Computed values

compound  symmetry  system  theory  remark  result
NF₃·3HF  P1  -  r2SCAN+rVV10  -  shear modulus μ 5 GPa; Young modulus 12 GPa
GaSiTa₆  Pm3̄  -  HSE06  -  lowest zone-center optical phonon frequency (negative if imaginary) -71.52 cm^-1
B₄CO₄  I4̄  -  HSE06  -  E_form -1.79 eV per atom
Al₃Pt₂  P3̄m1  uniaxially strained by +1.2% along [0001]  r2SCAN  -  density of states N(E) averaged over approximately E_F ± 0.2 eV 0.162 states/eV per atom; strain-induced change in total energy 1.848 meV/atom; tension-positive uniaxial stress 3.081 GPa
MgMnV5O12  P1  -  r2SCAN+U  -  energy separation between the spin-up and spin-down valence band maxima 2.59 eV; energy of the other spin channel's band edge above the conduction band minimum 0.48 eV
CoWBO6  Pna21  -  r2SCAN+U  -  total magnetic moment per atom 0.00 μB per atom
C₂IrV₄  Cmcm  -  r2SCAN  -  cell volume per atom 11.3 Å^3/atom
AlK₃S₃  C2/m  -  r2SCAN+rVV10 shifted to the HSE06 gap  -  photon energy at which the direct absorption coefficient reaches 1 μm⁻¹ 4.46 eV; calculated onset energy in excess of the band gap E_g 0.43 eV; photon energy at which the direct absorption coefficient reaches 10 μm⁻¹ 4.88 eV; optical absorption coefficient for vertical transitions at a wavelength of 589 nm 0.00 per μm; η_max of an ideal 0.5 μm thick solar cell (direct transitions only) 0.0 %
Al₂Au₂Dy  P4/nmm  -  r2SCAN  -  E_form -0.78 eV per atom
C₂MgSb₂  P3̄m1  -  PBEsol  doubtful: it relaxed to a cell whose proportions differ from the given one's by over 8%  E_form 0.62 eV per atom
Sr4RhAg2  C2/m  (110) surface, 13.2 Å film  r2SCAN+rVV10  doubtful: it includes the strain energy of another functional's geometry  surface energy γ 0.74 J m⁻²
C₉H₁₅N₃O₆S  P1̄  -  r2SCAN+rVV10  -  convex hull distance ΔE_hull 113 meV/atom; cohesive energy 4.62 eV per atom; density 1.66 g/cc
PtAu(SO4)2  C2/m  -  r2SCAN  -  5d-projected electron count per Pt site in the occupied bands 8.0; occupied Pt 5d band center relative to the valence band maximum -3.11 eV; 5d-projected electron count per Au site in the occupied bands 9.6; occupied Au 5d band center relative to the valence band maximum -1.13 eV; 3p-projected electron count per S site in the occupied bands 1.2; occupied S 3p band center relative to the valence band maximum -7.76 eV
MoNb₄Ta  Cmmm  uniaxially strained by -1% along [100]  r2SCAN  -  lowest zone-center optical phonon frequency (negative if imaginary) 113.7 cm^-1
Ba₂O  P4/nmm  -  r2SCAN+rVV10  -  B/G 2.81; v_l 2.70 km/s; transverse sound velocity 1.33 km/s; average sound velocity 1.49 km/s; θ_D 129 K; glass limit of κ_lat 0.25 W/(m K)
zinc blende ruthenium nitride  -  (110) face  r2SCAN  -  surface energy γ 1.06 J m⁻²